Crystal, Symmetry, Functional, Result
ordered PrTe0.75Se0.25, R-3m, r2SCAN+rVV10, "unit-cell volume (hexagonal axes, 24 atoms) 749.8 Å³; volume per atom 31.24 Å³"
Pt4Pb, I4/m, LAK, unit-cell volume 179.1 Å³; number of atoms in the cell 10